Calculated properties

DFT-HSE06 run on cerussite (PbCO3), N_O, 4c (0.1, 0.25, 0.59) finished: donor level (+1/0) above E_v = 0.70 eV, donor ionization energy (+1/0) = 3.92 eV, acceptor ionization energy (0/−1) = 1.81 eV, acceptor level (0/−1) below E_c = 2.82 eV
DFT-r2SCAN run on ScNiB2 [Pnma, #62] finished: magnetization M = 0.00 Bohr magnetons per atom
r²SCAN+rVV10 run on LaYS3 [Pnma] finished: C44 = 19.5 GPa, C55 = 38.1 GPa, C66 = 37.9 GPa
r²SCAN+rVV10 run on AlSiP3 [Pnma, #62] finished: magnetization M = 0.00 Bohr magnetons per atom
DFT-HSE06 run on KAsO3 [P-1] finished: calculated direct band gap = 5.37 eV, calculated E_g^SOC = 5.37 eV
DFT-r2SCAN run on YbOs2Si2 [I4/mmm, #139] finished: average volume per atom = 16.6 Å³ per atom
DFT-r2SCAN run on HfZrNiP [P21/m, #11] finished: plasma frequency = 3.27 eV, root-mean-square Fermi velocity = 3.27 ×10⁵ m/s, product of resistivity and mean free path = 16.5 ×10⁻¹⁶ Ω m², lowest plasma frequency ω_p = 2.04 eV, largest intraband plasma frequency = 4.50 eV, ρλ along the most favorable axis = 9.62 ×10⁻¹⁶ Ω m²
RPA@r²SCAN run on ZrGe2 [I4/mmm, #139] finished: heat of formation = -0.31 eV atom⁻¹
r²SCAN + spin-orbit coupling run on V5Co [Cmmm] finished: orbital contribution to the Co magnetic moment with spins oriented along the c axis = 0.037 μ_B
DFT-r2SCAN run on Hf3Ni2PdAl3 [P-62m, #189] finished: magnitude of the Ni quadrupole coupling constant = 17.1 MHz, max. NQR freq. (Ni) = 8.56 MHz, electric field gradient V_zz at Pd = 7.91 ×10²¹ V/m², Pd quadrupolar asymmetry parameter η_Q = 0.00, magnitude of the Pd quadrupole coupling constant = 126 MHz, max. NQR freq. (Pd) = 37.9 MHz
r²SCAN+rVV10 run on 1L Sb2Te3 in contact with PdTe2 finished: work of separation without relaxation = 0.309 J/m2, vertical separation d_z at the interface = 3.25 Å, contact work function = 4.80 eV, vacuum level with the sheet relative to that without it = -0.250 eV
DFT-r2SCAN run on Ba4Mn2Ti2O11 (100) [P42/mmc, #131] finished: surface energy γ = 1.00 J/m2